r2SCAN+rVV10 predicts that AgGa$_{2}$AsTe$_{2}$ (No. 119) has a magnetic moment per formula unit of 0.00 μB.
r2SCAN predicts that BaFe2O4 (Cm) has a net magnetic moment per f.u. of 0.00 μB.